Computed values

We ran r²SCAN on Mo1 Ta3 in P2$_{1}$/m, monoclinic and found that its cell volume V (Z = 2) is 138.7 Å³.

When Al2 As3 In1 in Cc, monoclinic is calculated with r²SCAN, the conventional cell volume is 588.7 Å³ and the number of atoms in the cell is 24.

We ran r²SCAN on Au1 Ca1 in Cmcm, orthorhombic and found that its unit cell volume (Z = 4) is 202.0 Å³.

When C4 Hf2 Sc3 Ti1 in C2/m, monoclinic is calculated with r²SCAN, the volume of the unit cell is 595.6 Å³, the number of atoms in the cell is 40 and the volume per atom is 14.89 Å³.

When B4 V1 in Immm, orthorhombic is calculated with GGA-PBEsol, the unit cell volume (10 atoms) is 77.16 Å³.

When O8 Sr2 Zr3 in C2/m, monoclinic is calculated with r²SCAN, the conventional cell volume (Z = 2) is 400.4 Å³.

When indium(II) sulfide in R3m, rhombohedral is calculated with PBE+D3(BJ), the unit cell volume (hexagonal axes) is 314.6 Å³ and the number of atoms in the cell is 12.

We ran HISS on BaYCuS3 in Cmcm and found that its cell volume V (24 atoms) is 553.6 Å³ and its volume per atom is 23.07 Å³.

We ran HSE06+D3 on Hf2 Se4 Te2 Zr1 in Cm, monoclinic and found that its unit cell volume (18 atoms) is 496.3 Å³.

When strontium oxyorthosilicate in I4/mcm, tetragonal is calculated with r²SCAN, the unit cell volume (36 atoms) is 509.8 Å³.

When Cd1 Hg2 In3 O3 Sb3 in Cm, monoclinic is calculated with HSE06, the unit-cell volume is 736.0 Å³ and the number of atoms in the cell is 24.

When zincblende Si$_{0.5}$Ge$_{0.5}$ is calculated with LDA, the volume of the conventional unit cell (8 atoms) is 167.6 Å³.

When Cu2 Hg1 Pb1 S4 in I$\bar{4}$2m, tetragonal is calculated with r2SCAN+rVV10, the unit-cell volume (Z = 2) is 349.7 Å³.

We ran r2SCAN0 on corundum-type titanium sesquioxide in R$\bar{3}$c, rhombohedral and found that its unit-cell volume (hexagonal axes, 30 atoms) is 317.7 Å³.

When Cu2 Sb2 Sr1 in P4/nmm, tetragonal is calculated with PET-OMat-S (machine-learned potential), the volume of the conventional unit cell (Z = 2) is 228.0 Å³ and the volume per atom is 22.80 Å³.

We ran MS2 on Ta2Mo5 in R-3m and found that its unit-cell volume (hexagonal axes, Z = 3) is 337.6 Å³ and its volume per atom is 16.08 Å³.

We ran SCAN on Hf2WMoSi8 in Cmm2 and found that its cell volume V is 348.6 Å³, its number of atoms in the cell is 24 and its volume per atom is 14.53 Å³.

When Ge1 Pb1 Se1 Te1 in R3m, rhombohedral is calculated with PBEsol+SOC, the volume of the unit cell (hexagonal axes) is 327.3 Å³, the number of atoms in the cell is 12 and the volume per atom is 27.28 Å³.

We ran rev-vdW-DF2 on Cd1 Mg3 O4 in Pm$\bar{3}$m, cubic and found that its cell volume V is 85.62 Å³, its number of formula units Z is 1 and its volume per atom is 10.70 Å³.

When Nb1 O5 Ta1 in P4/nmm, tetragonal is calculated with TM, the conventional cell volume is 198.4 Å³ and the number of atoms in the cell is 14.

When dilithium carbonate in P6$_{3}$/mmc, hexagonal is calculated with SevenNet-l3i5+D3(BJ) (machine-learned potential), the unit cell volume (Z = 2) is 113.5 Å³.

We ran GGA-PBEsol on As4 Ge3 in P31c, trigonal and found that its unit cell volume is 680.9 Å³ and its number of atoms in the cell is 28.

When H2 La1 O4 Yb1 in Pm, monoclinic is calculated with mBEEF, the volume of the unit cell (8 atoms) is 94.27 Å³.

When β-selenium(IV) chloride is calculated with rev-vdW-DF2, the volume of the unit cell (80 atoms) is 2130 Å³.

When Ba1 In2 Sr1 in P4/mmm, tetragonal is calculated with r²SCAN, the volume of the unit cell is 144.4 Å³ and the number of formula units Z is 1.

When Hf3 Se8 Zr1 in P2/m, monoclinic is calculated with r²SCAN, the cell volume is 304.7 Å³ and the number of formula units Z is 1.

When As2 Cd1 Li2 Mg1 in P$\bar{4}$m2, tetragonal is calculated with PET-MAD-S 1.6 (machine-learned potential), the cell volume V is 120.0 Å³ and the number of formula units Z is 1.

When Y2TiIrSi2 in P-4m2 is calculated with GGA-PBEsol, the volume of the unit cell (Z = 1) is 112.8 Å³.

When B1 Ir2 Zn2 in P4/mbm, tetragonal is calculated with PET-OMat-S (machine-learned potential), the volume of the conventional unit cell (Z = 2) is 136.9 Å³.

When zincblende gallium(III) antimonide in F$\bar{4}$3m, cubic is calculated with r2SCAN+rVV10, the unit cell volume (8 atoms) is 227.4 Å³.

We ran rVV10 on Si8H19AlCl2N2 in P21 and found that its conventional cell volume is 921.0 Å³ and its number of formula units Z is 2.

When Li3IrH6 in P-31m is calculated with r²SCAN, the cell volume V (Z = 1) is 102.8 Å³.